DFT results

r2SCAN+rVV10 predicts that antiperovskite InTm3N has a polarization-dependent reflectance difference (555 nm) of 0 points.